{"compound": "CaMnTi(PO4)3", "space_group": "Cc, monoclinic", "method": "r²SCAN+U shifted to the HSE06 gap", "static refractive index n(0)": 1.79, "ε_inf": 3.19, "589 nm refractive index": 1.85, "Δn (long-wavelength limit)": 0.046, "optical birefringence at 589 nm": 0.052, "direct-transition absorption onset at α = 1 × 10⁴ cm⁻¹ [eV]": 2.76}